Calculated properties

Calculations on Ruddlesden-Popper SnBa₂O₄ (under 4.5 GPa pressure) with DFT-PBEsol yield a lowest optical phonon at the zone centre (negative if imaginary) of 95.22 cm⁻¹, a mean lattice thermal conductivity at 300 K of 5.876 W/(m K), a lattice thermal conductivity across the c axis at 300 K of 6.212 W/(m K), a lattice thermal conductivity along the c axis at 300 K of 5.204 W/(m K) and a mean lattice thermal conductivity at 300 K with a single isotope of each element of 5.908 W/(m K).